First-principles data

HSE06 + spin-orbit coupling predicts that electrons in the conduction band of Sn<sub>2</sub>Zn<sub>2</sub>Sb<sub>3</sub>As [C2] has a highest power factor normalised by the relaxation time at 300 K of 5.2 ×10¹⁰ W/(m K² s), a highest power factor normalised by the relaxation time at 600 K of 21 ×10¹⁰ W/(m K² s) and a highest power factor normalised by the relaxation time at 900 K of 46 ×10¹⁰ W/(m K² s).
r2SCAN + spin-orbit coupling gives electrons in the conduction band of Ca<sub>3</sub>Li<sub>4</sub>Si<sub>2</sub>N<sub>6</sub> [C2/m] a highest power factor normalised by the relaxation time at 300 K of 6.1 ×10¹⁰ W/(m K² s), a highest power factor normalised by the relaxation time at 600 K of 16 ×10¹⁰ W/(m K² s) and a highest power factor normalised by the relaxation time at 900 K of 26 ×10¹⁰ W/(m K² s).
r2SCAN + spin-orbit coupling predicts that electrons in the conduction band of La<sub>3</sub>ReO<sub>8</sub> (lanthanum rhenium oxide) [Cmcm] has a highest power factor normalised by the relaxation time at 300 K of 8.7 ×10¹⁰ W/(m K² s), a highest power factor normalised by the relaxation time at 600 K of 12 ×10¹⁰ W/(m K² s) and a highest power factor normalised by the relaxation time at 900 K of 13 ×10¹⁰ W/(m K² s).
r2SCAN + spin-orbit coupling gives holes in Ca2HfSnO6 [P21/c] a highest power factor normalised by the relaxation time at 300 K of 20 ×10¹⁰ W/(m K² s), a highest power factor normalised by the relaxation time at 600 K of 24 ×10¹⁰ W/(m K² s) and a highest power factor normalised by the relaxation time at 900 K of 25 ×10¹⁰ W/(m K² s).
r2SCAN + spin-orbit coupling predicts that hole-type charge carriers in SrSiF<sub>6</sub> [R-3m] has a highest power factor normalised by the relaxation time at 300 K of 8.4 ×10¹⁰ W/(m K² s), a highest power factor normalised by the relaxation time at 600 K of 20 ×10¹⁰ W/(m K² s) and a highest power factor normalised by the relaxation time at 900 K of 28 ×10¹⁰ W/(m K² s).
r2SCAN + spin-orbit coupling gives hole-type charge carriers in CeHf<sub>7</sub>O<sub>16</sub> (cerium hafnium oxide) [P1] a highest power factor normalised by the relaxation time at 300 K of 7.9 ×10¹⁰ W/(m K² s), a highest power factor normalised by the relaxation time at 600 K of 14 ×10¹⁰ W/(m K² s) and a highest power factor normalised by the relaxation time at 900 K of 15 ×10¹⁰ W/(m K² s).
HSE06 + spin-orbit coupling gives hole-type charge carriers in Al<sub>2</sub>TiO<sub>5</sub> (aluminum titanium oxide) [Cmc2<sub>1</sub>] a highest power factor normalised by the relaxation time at 300 K of 26 ×10¹⁰ W/(m K² s), a highest power factor normalised by the relaxation time at 600 K of 43 ×10¹⁰ W/(m K² s) and a highest power factor normalised by the relaxation time at 900 K of 49 ×10¹⁰ W/(m K² s).
r2SCAN + spin-orbit coupling gives hole-type charge carriers in MgMo<sub>2</sub>O<sub>7</sub> (magnesium molybdenum oxide) [P2<sub>1</sub>] (remark: The holes are so heavy that they may hop rather than move in bands, which the calculation assumes) a highest power factor normalised by the relaxation time at 300 K of 3.0 ×10¹⁰ W/(m K² s), a highest power factor normalised by the relaxation time at 600 K of 2.4 ×10¹⁰ W/(m K² s) and a highest power factor normalised by the relaxation time at 900 K of 2.3 ×10¹⁰ W/(m K² s).
r2SCAN + spin-orbit coupling gives electrons in the conduction band of ZnPdPt<sub>2</sub>O<sub>6</sub> (zinc palladium platinum oxide) [Cmmm] (remark: The undoped crystal's own electrons and holes change the coefficient by 10 μV/K or more up to 10¹⁹ per cm³ at 900 K, and the second set's often at heavier doping and lower temperature too. Those values, of which some even have their sign reversed, hang on the gap, and on giving electrons and holes the same relaxation time. r2SCAN usually makes a gap too narrow. HSE06 gives these bands a gap of 2.18 eV) a highest power factor normalised by the relaxation time at 300 K of 14 ×10¹⁰ W/(m K² s), a highest power factor normalised by the relaxation time at 600 K of 32 ×10¹⁰ W/(m K² s) and a highest power factor normalised by the relaxation time at 900 K of 47 ×10¹⁰ W/(m K² s).
HSE06 + spin-orbit coupling gives hole-type charge carriers in KC<sub>3</sub>O<sub>4</sub>N<sub>3</sub> [C2/m] a highest power factor normalised by the relaxation time at 300 K of 4.4 ×10¹⁰ W/(m K² s), a highest power factor normalised by the relaxation time at 600 K of 11 ×10¹⁰ W/(m K² s) and a highest power factor normalised by the relaxation time at 900 K of 16 ×10¹⁰ W/(m K² s).
r2SCAN + spin-orbit coupling predicts that electrons in the conduction band of olivine-type ScLiGeO<sub>4</sub> has a highest power factor normalised by the relaxation time at 300 K of 3.1 ×10¹⁰ W/(m K² s), a highest power factor normalised by the relaxation time at 600 K of 8.3 ×10¹⁰ W/(m K² s) and a highest power factor normalised by the relaxation time at 900 K of 15 ×10¹⁰ W/(m K² s).
HSE06 + spin-orbit coupling gives electrons in the conduction band of MgInAlF<sub>6</sub> (magnesium indium aluminum fluoride) [P312] a highest power factor normalised by the relaxation time at 300 K of 13 ×10¹⁰ W/(m K² s), a highest power factor normalised by the relaxation time at 600 K of 33 ×10¹⁰ W/(m K² s) and a highest power factor normalised by the relaxation time at 900 K of 49 ×10¹⁰ W/(m K² s).
r2SCAN + spin-orbit coupling gives electrons in Li2O2 [Immm] a highest power factor normalised by the relaxation time at 300 K of 23 ×10¹⁰ W/(m K² s), a highest power factor normalised by the relaxation time at 600 K of 60 ×10¹⁰ W/(m K² s) and a highest power factor normalised by the relaxation time at 900 K of 97 ×10¹⁰ W/(m K² s).
HSE06 + spin-orbit coupling predicts that hole-type charge carriers in CsAs<sub>4</sub>F<sub>13</sub> [I-4] (remark: The holes are so heavy that they may hop rather than move in bands, which the calculation assumes) has a highest power factor normalised by the relaxation time at 300 K of 6.7 ×10¹⁰ W/(m K² s), a highest power factor normalised by the relaxation time at 600 K of 8.7 ×10¹⁰ W/(m K² s) and a highest power factor normalised by the relaxation time at 900 K of 10 ×10¹⁰ W/(m K² s).
r2SCAN + spin-orbit coupling gives electrons in the conduction band of PdSnS (palladium tin sulfide) [Pca2<sub>1</sub>] (remark: The undoped crystal's own electrons and holes change the coefficient by 10 μV/K or more up to 10¹⁸ per cm³ at 300 K, up to 10¹⁹ at 600 K and up to 10²⁰ at 900 K, and the second set's often at heavier doping and lower temperature too. Those values hang on the gap, and on giving electrons and holes the same relaxation time. r2SCAN usually makes a gap too narrow. HSE06 gives these bands a gap of 0.33 eV) a highest power factor normalised by the relaxation time at 300 K of 11 ×10¹⁰ W/(m K² s), a highest power factor normalised by the relaxation time at 600 K of 34 ×10¹⁰ W/(m K² s) and a highest power factor normalised by the relaxation time at 900 K of 59 ×10¹⁰ W/(m K² s).
r2SCAN + spin-orbit coupling gives hole-type charge carriers in LaNb<sub>7</sub>O<sub>12</sub> (lanthanum niobium oxide) [P2<sub>1</sub>/c] (remark: The undoped crystal's own electrons and holes change the coefficient by 10 μV/K or more up to 10¹⁹ per cm³ at 600 K and up to 10²⁰ at 900 K, and the second set's often at heavier doping and lower temperature too. Those values hang on the gap, and on giving electrons and holes the same relaxation time. r2SCAN usually makes a gap too narrow. In the DFT code and without spin-orbit coupling, HSE06 gives these bands a gap of 1.21 eV) a highest power factor normalised by the relaxation time at 300 K of 4.5 ×10¹⁰ W/(m K² s), a highest power factor normalised by the relaxation time at 600 K of 5.8 ×10¹⁰ W/(m K² s) and a highest power factor normalised by the relaxation time at 900 K of 5.8 ×10¹⁰ W/(m K² s).